{"formula": "Pt6AuCu5", "sg": "Immm", "xc": "MACE-MPA-0 (machine-learned potential)", "unit cell volume (Z = 2) [Å³]": 344.9, "volume per atom [Å³]": 14.37}
{"formula": "Np2YNa3S6", "sg": "C2/m, no. 12", "xc": "r²SCAN", "conventional cell volume [Å³]": 566.6, "number of atoms in the cell": 24, "volume per atom [Å³]": 23.61}
{"formula": "ordered Zr0.5Ti0.5N", "sg": "P-3m1, no. 164", "xc": "GGA-PBEsol", "conventional cell volume [Å³]": 43.71, "number of atoms in the cell": 4}
{"formula": "BiSe2", "sg": "P-3m1, no. 164", "xc": "r2SCAN+rVV10", "unit cell volume (3 atoms) [Å³]": 80.04, "volume per atom [Å³]": 26.68}